Computed values

crystal & symmetry & theory & remark & result \\
\hline
ErSi (erbium monosilicide) & Cmcm & vdW-DF2 & - & cell volume V 176.8 Å³; number of formula units Z 4 \\
In1 N1 Ti3 & Cmcm & DFT-r2SCAN & - & cell volume 299.8 Å³; number of formula units Z 4; volume per atom 14.99 Å³ \\
Ba1 K2 Po2 & P-3m1 & r2SCAN+rVV10 & - & cell volume V (5 atoms) 228.2 Å³ \\
fcc Fe & Fm-3m & SevenNet-l3i5 (machine-learned potential) & not the ground state & cell volume V 42.63 Å³; number of atoms in the cell 4 \\
C3 Mo2 Nb3 Zr1 & P3m1 & DFT-r2SCAN & - & unit cell volume 125.4 Å³; number of atoms in the cell 9 \\
Ba1 Br4 Zn1 & Pnna & DFT-r2SCAN & - & cell volume (24 atoms) 805.2 Å³ \\
Ca2LaYGa4Si2Ge2 & C2/m & DFT-PBEsol & - & volume of the conventional unit cell 512.8 Å³; number of formula units Z 2; volume per atom 21.37 Å³ \\
Ca3 S2 Se1 & Immm & DFT (LDA) & - & volume of the unit cell 269.1 Å³; number of atoms in the cell 12 \\
Cd1 Mg1 O4 Zn2 & Pm & PBE+D3(BJ) & - & unit cell volume 105.2 Å³; number of formula units Z 1; volume per atom 13.15 Å³ \\
In2 S1 Se2 & C2/m & DFT-PBEsol & - & unit-cell volume 500.6 Å³; number of atoms in the cell 20 \\
Al2 P1 Sb1 & P1 & DFT-HSE06 & - & unit cell volume 392.7 Å³; number of formula units Z 4 \\
Ga3 Ge1 Sr2 & Pmm2 & r2SCAN+D3(BJ) & - & unit cell volume (Z = 1) 148.4 Å³ \\